Calculated properties

crystal & symmetry & method & remark & net magnetic moment per f.u. [μB] \\
\hline
TiMn$_2$ZnO$_6$ & R3 & HSE & another spin order may be lower & 2.0 \\
V11MnGa6N6 & P31m & r²SCAN & - & 0.00 \\